Calculated properties

With r2SCAN, we obtain for CeHO (R-3m) a formation energy relative to the convex hull of 18 meV atom⁻¹, a cohesive energy (E_coh) of 5.40 eV atom⁻¹ and a ρ_calc of 5.83 g/cm3.
Calculations on Ca3Cr2O7 (Cmc21) with r2SCAN+U yield a formation energy relative to the convex hull of 35 meV atom⁻¹ and a ρ_calc of 4.13 g/cm3.
With r2SCAN+rVV10, we obtain for Ba2 Bi1 Fe1 S5 (Pnma) a formation energy relative to the convex hull of 0.0 meV atom⁻¹, a cohesive energy (E_coh) of 4.49 eV atom⁻¹, a ρ_calc of 4.89 g/cm3 and a formation energy with SOC of -1.420 eV atom⁻¹.
Calculations on KAc(CN2)2 (I422) with r2SCAN yield a formation energy relative to the convex hull of 9 meV atom⁻¹, a cohesive energy (E_coh) of 5.66 eV atom⁻¹, a ρ_calc of 4.92 g/cm3 and a formation energy with SOC of -0.813 eV atom⁻¹.
Calculations on Cs1 Te3 Y1 Zn1 (Cmcm) with r2SCAN+rVV10 yield a formation energy relative to the convex hull of 0.0 meV atom⁻¹, a cohesive energy (E_coh) of 3.70 eV atom⁻¹, a ρ_calc of 5.21 g/cm3 and a formation energy with SOC of -1.306 eV atom⁻¹. In experiments on it, the density is 5.229 g/cm³ (orthorhombic, 153 K, X-ray density).
Calculations on C17H12ClNO (P-1) with r2SCAN+rVV10 yield a formation energy relative to the convex hull of 216 meV atom⁻¹, a cohesive energy (E_coh) of 5.33 eV atom⁻¹ and a ρ_calc of 1.45 g/cm3.
Calculations on C₉H₆BrClS (P2₁/c) with r2SCAN+rVV10 yield a formation energy relative to the convex hull of 159 meV atom⁻¹, a cohesive energy (E_coh) of 4.98 eV atom⁻¹ and a ρ_calc of 1.98 g/cm3.
With r2SCAN, we obtain for Cd4 O5 Sr1 (I4/m) a formation energy relative to the convex hull of 6 meV atom⁻¹, a cohesive energy (E_coh) of 3.63 eV atom⁻¹ and a ρ_calc of 7.44 g/cm3.
With r2SCAN+U, we obtain for FeV(PO4)2 (P1) a formation energy relative to the convex hull of 41 meV atom⁻¹ and a ρ_calc of 3.46 g/cm3.
Calculations on Ag2 Al1 F6 Tl1 (R-3) with r2SCAN yield a formation energy relative to the convex hull of 27 meV atom⁻¹, a cohesive energy (E_coh) of 4.08 eV atom⁻¹, a ρ_calc of 6.33 g/cm3 and a formation energy with SOC of -2.387 eV atom⁻¹.
With r2SCAN, we obtain for H1 O5 S1 Tm1 (P2₁/c) (remark: 4f levels left out) a formation energy relative to the convex hull of 0.0 meV atom⁻¹ and a ρ_calc of 5.50 g/cm3.
With r2SCAN, we obtain for F8 Mg3 Rb2 (C2/m) a formation energy relative to the convex hull of 64 meV atom⁻¹, a cohesive energy (E_coh) of 4.60 eV atom⁻¹ and a ρ_calc of 3.22 g/cm3.